DFT results

Task: estimate the r2SCAN meta-GGA result for InNaO<sub>2</sub> [#166].
Answer: calculated E<sub>P</sub> at the smallest direct gap 0.00 eV